According to DFT-r2SCAN, FeSeS (Pmn21) has a unit cell volume of 89.70 Å³, a number of atoms in the cell of 6 and a volume per atom of 14.95 Å³.

According to DFT-r2SCAN, monoclinic SiPN3 (P21, no. 4) has a unit cell volume (10 atoms) of 112.1 Å³ and a volume per atom of 11.21 Å³.

At the DFT-PBEsol level, tetragonal Pb3HfTi2O9 (P4mm, no. 99) (remark: doubtful: it relaxed to a cell whose proportions differ from the given one's by over 8%) shows a conventional cell volume (15 atoms) of 193.4 Å³.

At the DFT-r2SCAN level, monoclinic InAl2P3 (Cc, no. 9) shows a volume of the conventional unit cell of 529.0 Å³, a number of atoms in the cell of 24 and a volume per atom of 22.04 Å³.

According to DFT-r2SCAN, tetragonal MgCdGe2P4 (I-4, no. 82) has a volume of the conventional unit cell of 355.8 Å³ and a number of formula units Z of 2.

At the DFT (LDA) level, tetragonal Pb2SnGe (P-4m2, no. 115) shows a cell volume V of 128.6 Å³, a number of atoms in the cell of 4 and a volume per atom of 32.15 Å³.

According to DFT-r2SCAN, NiO2 (Pnma) has a unit cell volume of 107.6 Å³ and a number of formula units Z of 4.

At the DFT-PBEsol level, tetragonal SrCaCu2F8 (I422, no. 97) shows a unit cell volume (24 atoms) of 318.6 Å³.

At the PET-OMat-S+D3(BJ) (machine-learned potential) level, rhombohedral CH6F6N3As (R-3m, no. 166) shows a unit cell volume (hexagonal axes, Z = 6) of 1005 Å³.

According to rev-vdW-DF2, trigonal V4S5Se2Te (P3m1, no. 156) has a unit cell volume of 224.4 Å³ and a number of formula units Z of 1.

According to PET-OMAD-S (machine-learned potential), monoclinic In3AlP2Sb2 (Cm, no. 8) has a volume of the unit cell of 450.6 Å³ and a number of formula units Z of 2.

According to DFT-r2SCAN, CaLaAsTe (R3m) has a unit-cell volume (hexagonal axes) of 374.9 Å³, a number of atoms in the cell of 12 and a volume per atom of 31.25 Å³.

At the DFT-PBEsol level, orthorhombic YCoSn (Pnma, no. 62) shows a volume of the unit cell of 233.9 Å³, a number of formula units Z of 4 and a volume per atom of 19.49 Å³.

At the DFT-r2SCAN level, trigonal Sc3N2 (P-3m1, no. 164) shows a volume of the conventional unit cell (5 atoms) of 70.70 Å³ and a volume per atom of 14.14 Å³.

According to PET-OMAD-S (machine-learned potential), Cu3Au-type Mg3In has a unit cell volume of 88.02 Å³ and a number of atoms in the cell of 4.

At the PET-MAD-S 1.6 (machine-learned potential) level, SrPdAl3 (Fmm2) shows a unit cell volume (20 atoms) of 419.5 Å³.

According to r²SCAN+U, orthorhombic PdMoF7 (Imma, no. 74) has a unit cell volume (Z = 4) of 596.2 Å³ and a volume per atom of 16.56 Å³.

At the DFT (LDA) level, tetragonal AlNbCo6 (P4/mmm, no. 123) shows a unit-cell volume (8 atoms) of 86.54 Å³.

According to DFT-r2SCAN, cubic Ru2Si (Fm-3m, no. 225) has a unit cell volume (Z = 4) of 174.5 Å³.

At the PET-OMat-S (machine-learned potential) level, monoclinic Ga2AlSb3 (Pm, no. 6) shows a unit-cell volume (12 atoms) of 361.1 Å³.

According to B3LYP, cubic Mg3Al2Si3O12 (Ia-3d, no. 230) has a unit cell volume of 1528 Å³ and a number of atoms in the cell of 160.

According to DFT-HSE06, double perovskite strontium zinc tungstate (P21/c, no. 14) has a unit-cell volume (20 atoms) of 250.2 Å³.

At the DFT-PBE level, Be3InPAs2 (P-6m2) shows a cell volume of 121.2 Å³ and a number of formula units Z of 1.

At the rMS-RPBEl level, tetragonal Mg2SeTe (P4/mmm, no. 123) shows a volume of the conventional unit cell (4 atoms) of 96.30 Å³.

At the DFT-r2SCAN level, cubic VRhSb (F-43m, no. 216) shows a unit cell volume of 223.3 Å³ and a number of atoms in the cell of 12.

At the DFT-r2SCAN level, orthorhombic Tl2BaCeF8 (Pmmm, no. 47) shows a unit cell volume of 226.3 Å³, a number of atoms in the cell of 12 and a volume per atom of 18.86 Å³.

According to DFT-r2SCAN, hexagonal LaY2N3 (P61, no. 169) has a unit cell volume of 667.8 Å³ and a number of atoms in the cell of 36.

According to DFT-r2SCAN, cubic LiCa2ReH6 (Fm-3m, no. 225) has a cell volume (Z = 4) of 392.4 Å³ and a volume per atom of 9.810 Å³.

At the r²SCAN+rVV10 level, Si2SeS (P1) shows a unit cell volume of 186.7 Å³ and a number of formula units Z of 2.

According to rev-vdW-DF2, tetragonal CdCu3S4 (P4mm, no. 99) has a cell volume (Z = 1) of 152.8 Å³ and a volume per atom of 19.11 Å³.

According to DFT-PBEsol, tetragonal GeSiO4 (I-4, no. 82) has a unit cell volume (12 atoms) of 185.6 Å³ and a volume per atom of 15.47 Å³.

At the DFT-PBE level, GeHf3O8 (Cmmm) shows a unit cell volume of 287.0 Å³, a number of formula units Z of 2 and a volume per atom of 11.96 Å³.